Calculated properties

Within DFT-r2SCAN, AuBiZr6 (Pm-3) is found to have a mean Bader charge (Zr) of 0.65 e, a mean Bader charge (Au) of -2.34 e and a mean Bader charge (Bi) of -1.55 e.